First-principles data

Hf2Cu3Ag (space group P4mm)
functional: DFT-r2SCAN
calculated band gap Eg: 0.00 eV